DFT-r2SCAN gives Mg2Fe3Ga (space group P63/mmc) a shear modulus of 50 GPa and a Young's modulus of 126 GPa. r2SCAN+rVV10 gives Cs2PaBr2Cl4 (space group C2/m) a shear modulus of 8.2 GPa, a Young's modulus of 21.1 GPa, a Poisson ratio of 0.29, a density of 4.36 g/cm³, a hydrostatic bulk modulus of 17.0 GPa and a universal anisotropy index of 0.29. DFT-r2SCAN predicts that CuBe7Al (space group I41md) has a shear modulus of 125 GPa and a Young's modulus of 284 GPa. DFT-r2SCAN gives rhombohedral TlTi$_{2}$(PO$_{4}$)$_{3}$ (space group No. 167) a shear modulus of 61.9 GPa, a Young's modulus of 160 GPa, a Poisson ratio of 0.29, a density of 4.09 g/cm³, a hydrostatic bulk modulus of 125 GPa and a universal anisotropy index of 0.55. r2SCAN+rVV10 gives orthorhombic ZrSnSe$_{3}$S (space group No. 31) a shear modulus of 17.0 GPa, a Young's modulus of 43.0 GPa, a Poisson ratio of 0.26, a density of 5.15 g/cm³, a hydrostatic bulk modulus of 24.5 GPa and a universal anisotropy index of 3.5. r2SCAN+U predicts that triclinic Mn$_{7}$(HPO$_{4}$)$_{4}$(PO$_{4}$)$_{2}$ (space group No. 2) has a shear modulus of 40.7 GPa, a Young's modulus of 107 GPa, a Poisson ratio of 0.32, a density of 3.51 g/cm³, a hydrostatic bulk modulus of 95.0 GPa and a universal anisotropy index of 0.32. DFT-r2SCAN gives monoclinic V$_{2}$WO$_{8}$ (space group No. 8) a shear modulus of 49.3 GPa, a Young's modulus of 126 GPa, a Poisson ratio of 0.28, a density of 4.81 g/cm³, a hydrostatic bulk modulus of 63.5 GPa and a universal anisotropy index of 2.6. DFT-PBEsol gives tetragonal ScTiAs (space group No. 129) a shear modulus of 66 GPa and a Young's modulus of 166 GPa. r2SCAN+rVV10 gives Hg3CdS4 (space group I-42m) a shear modulus of 13.7 GPa, a Young's modulus of 38.4 GPa, a Poisson ratio of 0.40, a density of 6.87 g/cm³, a hydrostatic bulk modulus of 62.1 GPa and a universal anisotropy index of 1.6. DFT-r2SCAN predicts that tetragonal NiZr$_{2}$N$_{2}$ (space group No. 139) has a shear modulus of 139 GPa, a Young's modulus of 349 GPa, a Poisson ratio of 0.26, a density of 7.41 g/cm³, a hydrostatic bulk modulus of 240 GPa and a universal anisotropy index of 0.26. DFT-r2SCAN gives orthorhombic Fe$_{5}$CoGa$_{2}$ (space group No. 55) a shear modulus of 70.5 GPa, a Young's modulus of 185 GPa, a Poisson ratio of 0.31, a density of 8.21 g/cm³, a hydrostatic bulk modulus of 163 GPa and a universal anisotropy index of 2.4. r2SCAN+rVV10 predicts that monoclinic Cd$_{3}$Se$_{2}$S (space group No. 9) has a shear modulus of 15 GPa and a Young's modulus of 41 GPa.